DFT results

HgCd$_{2}$Te$_{3}$ (space group Cmc2$_{1}$) was studied in r²SCAN+rVV10, where its volume of the conventional unit cell (Z = 4) equals 832.1 Å³.

MgSi$_{2}$ (space group R$\bar{3}$m) was studied in vdW-DF2, where its unit cell volume (hexagonal axes, Z = 3) equals 187.2 Å³.

Within DFT (PBEsol), YSc$_{2}$In$_{3}$N$_{6}$ (space group P3m1) is found to have a cell volume (12 atoms) of 148.3 Å³.

Ba4CrO5 (space group Cmcm) was studied in r²SCAN+U, where its volume of the unit cell (40 atoms) equals 783.6 Å³.

SbAl3P4 (space group P3m1) was studied in r2SCAN meta-GGA, where its cell volume equals 183.2 Å³ and its number of formula units Z equals 1.

Within TPSS, zinc-blende GaAs (space group F-43m) is found to have a volume of the unit cell of 186.5 Å³ and a number of formula units Z of 4.

Within DFT (PBEsol), Mg$_{2}$Cd$_{3}$Se$_{5}$ (space group R$\bar{3}$m) is found to have a unit cell volume (hexagonal axes) of 645.5 Å³ and a number of formula units Z of 3.

K2NiF4-type Rb2ZnF4 (space group I4/mmm) was studied in r²SCAN+rVV10, where its unit cell volume equals 228.5 Å³ and its number of formula units Z equals 2.

Ba8P4OF2 (space group I4/mmm) was studied in r²SCAN+rVV10, where its unit cell volume (Z = 2) equals 896.4 Å³.

LuBiO$_{2}$ (space group R$\bar{3}$m) was studied in DFT (PBEsol), where its unit cell volume (hexagonal axes) equals 208.0 Å³ and its number of atoms in the cell equals 12.

RbMg$_{4}$PAs$_{2}$ (space group P4/mmm) was studied in DFT (PBEsol), where its unit cell volume equals 199.3 Å³, its number of formula units Z equals 1 and its volume per atom equals 24.92 Å³.

LiAgCl$_{2}$ (space group P4/mmm) was studied in DFT (PBEsol), where its conventional cell volume (Z = 1) equals 76.22 Å³.

AgCuMgF6 (space group C2/c) was studied in r²SCAN+U, where its volume of the conventional unit cell equals 449.3 Å³ and its number of atoms in the cell equals 36.

Cu$_{2}$Al (space group Fm$\bar{3}$m) was studied in vdW-DF3-opt2, where its unit-cell volume (12 atoms) equals 178.6 Å³.

Within rev-vdW-DF2, Mo$_{2}$P$_{3}$ (space group P$\bar{6}$m2) is found to have a volume of the unit cell of 77.70 Å³, a number of atoms in the cell of 5 and a volume per atom of 15.54 Å³.

Within r²SCAN+rVV10, Sc$_{3}$P$_{2}$Te (space group P$\bar{3}$m1) is found to have a volume of the unit cell (Z = 1) of 123.7 Å³ and a volume per atom of 20.62 Å³.